Computed values

Formula	Symmetry	Theory	Result
orthorhombic La$_2$Pd$_5$	No. 66	r2SCAN	convex hull distance ΔE$_{hull}$ 77 meV atom⁻¹; atomisation energy per atom 4.81 eV atom⁻¹; N(E$_F$) 0.31 per eV per atom; band-structure Sommerfeld coefficient γ$_{band}$ 5.11 mJ/(mol K²); density 9.59 g/cm^3
rhombohedral Mg$_3$Ni$_2$Sn$_2$	No. 166	r2SCAN	convex hull distance ΔE$_{hull}$ 70 meV atom⁻¹; atomisation energy per atom 3.19 eV atom⁻¹; N(E$_F$) 0.34 per eV per atom; band-structure Sommerfeld coefficient γ$_{band}$ 5.53 mJ/(mol K²); density 5.73 g/cm^3; heat of formation with spin-orbit effects included -0.194 eV atom⁻¹
tetragonal MgNiAl$_5$	No. 123	r2SCAN	convex hull distance ΔE$_{hull}$ 37 meV atom⁻¹; atomisation energy per atom 3.68 eV atom⁻¹; N(E$_F$) 0.31 per eV per atom; band-structure Sommerfeld coefficient γ$_{band}$ 5.11 mJ/(mol K²); density 3.21 g/cm^3
tetragonal EuMnOsP$_2$	No. 119	r2SCAN	convex hull distance ΔE$_{hull}$ 51 meV atom⁻¹; atomisation energy per atom 4.91 eV atom⁻¹; N(E$_F$) 0.53 per eV per atom; band-structure Sommerfeld coefficient γ$_{band}$ 6.30 mJ/(mol K²); density 8.76 g/cm^3; heat of formation with spin-orbit effects included -0.850 eV atom⁻¹
tetragonal MnCu$_{15}$Au$_4$	No. 123	r2SCAN	convex hull distance ΔE$_{hull}$ 25 meV atom⁻¹; atomisation energy per atom 3.80 eV atom⁻¹; N(E$_F$) 0.30 per eV per atom; band-structure Sommerfeld coefficient γ$_{band}$ 14.4 mJ/(mol K²); density 11.58 g/cm^3; heat of formation with spin-orbit effects included -0.047 eV atom⁻¹
tetragonal Y$_3$Zn$_2$	No. 127	r2SCAN	convex hull distance ΔE$_{hull}$ 49 meV atom⁻¹; atomisation energy per atom 3.33 eV atom⁻¹; N(E$_F$) 0.51 per eV per atom; band-structure Sommerfeld coefficient γ$_{band}$ 6.00 mJ/(mol K²); density 5.22 g/cm^3
orthorhombic Sc$_5$HfIr$_6$	No. 71	r2SCAN	convex hull distance ΔE$_{hull}$ 7 meV atom⁻¹; atomisation energy per atom 6.87 eV atom⁻¹; N(E$_F$) 0.51 per eV per atom; band-structure Sommerfeld coefficient γ$_{band}$ 14.5 mJ/(mol K²); density 12.84 g/cm^3; heat of formation with spin-orbit effects included -1.087 eV atom⁻¹
trigonal Sr$_3$Ni$_2$PuO$_9$	No. 164	r2SCAN+U	convex hull distance ΔE$_{hull}$ 43 meV atom⁻¹; N(E$_F$) 0.13 per eV per atom; band-structure Sommerfeld coefficient γ$_{band}$ 4.7 mJ/(mol K²); density 6.71 g/cm^3; DOS at E$_F$ with SOC 0.13 per eV per atom
cubic FeCoIrGa	No. 216	r2SCAN	convex hull distance ΔE$_{hull}$ 0.0 meV atom⁻¹; atomisation energy per atom 5.20 eV atom⁻¹; N(E$_F$) 0.17 per eV per atom; band-structure Sommerfeld coefficient γ$_{band}$ 1.60 mJ/(mol K²); density 12.22 g/cm^3; heat of formation with spin-orbit effects included -0.347 eV atom⁻¹
trigonal CoPd$_2$Te$_6$	No. 162	r2SCAN+rVV10	convex hull distance ΔE$_{hull}$ 0.0 meV atom⁻¹; atomisation energy per atom 3.51 eV atom⁻¹; N(E$_F$) 0.34 per eV per atom; band-structure Sommerfeld coefficient γ$_{band}$ 7.20 mJ/(mol K²); density 8.04 g/cm^3; heat of formation with spin-orbit effects included -0.295 eV atom⁻¹
PdPtZn3	Cmcm	r2SCAN	convex hull distance ΔE$_{hull}$ 42 meV atom⁻¹; atomisation energy per atom 3.34 eV atom⁻¹; N(E$_F$) 0.30 per eV per atom; band-structure Sommerfeld coefficient γ$_{band}$ 3.50 mJ/(mol K²); density 11.8 g/cm^3; heat of formation with spin-orbit effects included -0.488 eV atom⁻¹
tetragonal FeCo$_3$Ga$_4$	No. 123	r2SCAN	convex hull distance ΔE$_{hull}$ 81 meV atom⁻¹; atomisation energy per atom 3.91 eV atom⁻¹; N(E$_F$) 0.21 per eV per atom; band-structure Sommerfeld coefficient γ$_{band}$ 3.92 mJ/(mol K²); density 8.88 g/cm^3